Crystal  Symmetry  Method  Remark  Result
Be2Si2AsP3  Pm  vdW-DF-cx  -  volume of the conventional unit cell 138.5 Å³; number of formula units Z 1; volume per atom 17.31 Å³
Ca2Mn3O8 (calcium manganese oxide)  C2/m  DFT-PBEsol  not the ground state  volume of the conventional unit cell 294.2 Å³; number of atoms in the cell 26
ZrMn2V intermetallic  P4/mmm  DFT-PBEsol  -  volume of the conventional unit cell (Z = 1) 53.86 Å³
MnFe intermetallic  P4/mmm  DFT-PBE  doubtful  volume of the conventional unit cell 21.11 Å³; number of formula units Z 1
Tl2O2ClI  Pmm2  r2SCAN+D3(BJ)  -  volume of the conventional unit cell 141.5 Å³; number of atoms in the cell 6
lithium hexafluoroarsenate (LiAsF6)  Fm-3m  PET-MAD-S 1.6 (machine-learned potential)  -  volume of the conventional unit cell (Z = 4) 422.4 Å³
rhodium germanide (RhGe)  Pnma  DFT-r2SCAN  -  volume of the conventional unit cell (Z = 4) 121.0 Å³
Ag8CuSn2  C2/m  DFT-PBEsol  -  volume of the conventional unit cell 378.7 Å³; number of formula units Z 2